* monoclinic CrV2O7 (C2/m), element: Li: r2SCAN meta-GGA average binding energy Eb of Li in the voids of the host lattice 2.75 eV atom⁻¹, average Li insertion potential vs. Li metal 2.75 V, ΔV/V0 on Li insertion -11.7 %, number of Li atoms inserted per formula unit 2, E_hull of the Li-filled phase (that phase excluded from the hull) 128 meV per atom